DFT results

Formula & Symmetry & Theory & Result \\
\hline
La6RuSe5 & C2/m & HSE06 hybrid DFT & magnitude of the largest Ru magnetic moment within atomic spheres 0.21 μB \\
NH$_{4}$MnPO$_{4}$·H$_{2}$O & Pnma, orthorhombic & HSE06 hybrid DFT & magnitude of the largest Mn magnetic moment within atomic spheres 4.23 μB \\